DFT results

Hg6SeTe5 (P-3m1) was studied in PET-MAD-S 1.6 (machine-learned potential), where its cell volume V (12 atoms) equals 331.6 Å³.
Within SevenNet-0 (machine-learned potential), NiPrSi (P4/nmm) is found to have a cell volume V (6 atoms) of 116.9 Å³ and a volume per atom of 19.48 Å³.